## BaNiTiS3 (barium nickel titanium sulfide) in Cmcm
r²SCAN results
barium 5d density of states at the Fermi energy per eV per barium atom: 0.042
nickel 3d density of states at the Fermi energy per eV per nickel atom: 0.51
titanium 3d density of states at the Fermi energy per eV per titanium atom: 0.50
sulfur 3p density of states at the Fermi energy per eV per sulfur atom: 0.098

## ZnSb4(NH3)6S7 in P-1
r2SCAN+rVV10 shifted to the HSE06 gap results
theoretical absorption edge offset above E_g: 0.12 eV
absorption threshold for vertical transitions at α = 10 μm⁻¹: 2.78 eV
α_dir(589 nm): 0.00 per μm
theoretical maximum power conversion efficiency of a 0.5 μm thick solar cell from direct absorption: 9.6 %

## BaNiCuP2 (barium nickel copper phosphide) in I-4m2
r²SCAN results
elastic constant C11: 154 GPa
elastic constant C12: 15.1 GPa
elastic constant C13: 58.8 GPa
elastic constant C33: 97.1 GPa
elastic constant C44: 48.5 GPa
elastic constant C66: 27.5 GPa

## Ti5WRu4 in P4/mmm
PBEsol results
bulk modulus B_0: 228 GPa

## MgCdY6In4 in P4/mmm
r²SCAN results
electronic density of states near the Fermi level (within about 0.4 eV): 0.595 states/eV per atom
shear modulus (VRH average): 31.32 GPa
Young's modulus E in the Hill approximation: 79.93 GPa
C11: 79.45 GPa
C12: 47.80 GPa
C13: 50.70 GPa

## amorphous silicon-boron-carbon-nitrogen (16 at.% Si, 8 at.% B, 57 at.% C and 19 at.% N, 2.788 g/cc)
r2SCAN+rVV10 results
remark: a learned potential made the glass; the alloy has partly unmixed
k_min(300 K) in the Cahill-Pohl model: 1.8 W/m·K
Cahill-Pohl minimum thermal conductivity at high temperature: 3.2 W/m·K
longitudinal sound velocity v_l: 11.6 km s⁻¹
shear-wave velocity V_S: 6.64 km s⁻¹

## intermetallic Ag2Zn3Ga2(001) in C2/m, 6.5 Å slab
AM05 results
theoretical band gap E_g: 0.00 eV

## HfZr2Se5S in Cm
rVV10 results
highest phonon frequency at q = 0 for the cell used in the calculation: 280.0 cm^-1
mixing energy relative to HfZr2Se6 and HfZr2S6 in the P-31m structure: 1.133 meV per atom

## intermetallic BaNi3 in R-3m, uniaxially strained by -1% along [0001]
OFR2 results
electronic density of states near the Fermi level (within about 0.2 eV): 0.864 states/eV per atom
average Fermi velocity: 2.925 10⁵ m/s
strain energy: 1.015 meV per atom
longitudinal stress in uniaxial tension (+) or compression (−): -1.297 GPa

## ordered Mg0.4Hg0.6S in I-4m2
PBEsol results
electron effective mass m*: 0.11 m₀

## AgBiTe2 in I-42d
PET-OMat-S (machine-learned potential) results
formation enthalpy: -0.08 eV per atom

## intermetallic ScCo5Zn7 in Imm2
r²SCAN results
plasma frequency ω_p: 3.72 eV
root-mean-square Fermi velocity: 4.35 ×10⁵ m/s
ρ·λ: 18.4 ×10⁻¹⁶ Ω m²
plasma frequency along the direction where it is lowest: 3.25 eV
max. plasma freq.: 4.03 eV
ρ_0λ along the best axis: 17.0 ×10⁻¹⁶ Ω m²